Computed values

## Hf2CAs (space group P63/mmc)
DFT-r2SCAN results
unit-cell volume (8 atoms): 126.7 Å³

## TiPtS4 (space group I41md)
DFT-PBEsol results
unit-cell volume: 446.2 Å³
number of formula units Z: 4
volume per atom: 18.59 Å³

## SrMg3Ge (space group I4mm)
DFT-r2SCAN results
unit-cell volume (10 atoms): 259.8 Å³
volume per atom: 25.98 Å³

## Cd2HgZnSe3S (space group Pmm2)
DFT-HSE06 results
unit-cell volume: 212.6 Å³
number of atoms in the cell: 8

## Cs2NaInBr3Cl3 (space group Fmm2)
DFT (LDA) results
unit-cell volume: 1189 Å³
number of formula units Z: 4

## fcc Ir (space group Fm-3m)
PET-OMAD-S (machine-learned potential) results
unit-cell volume: 56.14 Å³
number of atoms in the cell: 4

## ordered Rb0.5K0.5AgSe (space group P-3m1)
DFT (LDA) results
unit-cell volume: 157.6 Å³
number of atoms in the cell: 6

## TlBiF4 (space group P4/mmm)
DFT-r2SCAN results
unit-cell volume (Z = 1): 105.5 Å³

## SnSiC2 (space group P-4m2)
DFT (LDA) results
unit-cell volume: 50.37 Å³
number of formula units Z: 1

## PF3 (space group Ama2)
rev-vdW-DF2 results
remark: doubtful: two programs disagree under rev-vdW-DF2
unit-cell volume (16 atoms): 270.9 Å³
volume per atom: 16.93 Å³

## LuHSe (space group P-6m2)
r2SCAN+rVV10 results
unit-cell volume (3 atoms): 45.81 Å³
volume per atom: 15.27 Å³

## Ga3AlAs3Sb (space group Amm2)
DFT-r2SCAN results
unit-cell volume: 388.1 Å³
number of formula units Z: 2

## Sc3MgN (space group Pm-3m)
r2SCAN+rVV10 results
unit-cell volume (Z = 1): 91.30 Å³

## BaGaO3 (space group Cmcm)
DFT-r2SCAN results
unit-cell volume: 550.8 Å³
number of formula units Z: 8
volume per atom: 13.77 Å³

## BaOsN3 (space group Pmc21)
DFT-PBEsol results
unit-cell volume: 181.5 Å³
number of atoms in the cell: 10
volume per atom: 18.15 Å³

## NASICON-type NaZr2(PO4)3
DFT-r2SCAN results
unit-cell volume (hexagonal axes, 108 atoms): 1540 Å³

## Be2NbN3 (space group P6122)
DFT-r2SCAN results
unit-cell volume: 344.9 Å³
number of formula units Z: 6

## Sr2ScNbO6 (space group P4/mmm)
DFT-PBEsol results
unit-cell volume: 131.8 Å³
number of atoms in the cell: 10

## Nb3Re (space group Immm)
DFT-PBEsol results
unit-cell volume: 132.9 Å³
number of formula units Z: 2
volume per atom: 16.61 Å³

## Na2Ni2TiO5 (space group Pm)
r2SCAN+U results
unit-cell volume (Z = 2): 206.4 Å³

## PbO (space group Aem2)
r2SCAN+rVV10 results
unit-cell volume: 1377 Å³
number of formula units Z: 36

## TaRu5 (space group Cmmm)
DFT-PBEsol results
unit-cell volume (12 atoms): 168.8 Å³
volume per atom: 14.06 Å³

## BaCaTi2O6 (space group Cm)
DFT-PBE results
unit-cell volume: 255.5 Å³
number of formula units Z: 2
volume per atom: 12.77 Å³

## K2CuInSb2 (space group Ibam)
r2SCAN+rVV10 results
unit-cell volume: 703.0 Å³
number of formula units Z: 4
volume per atom: 29.29 Å³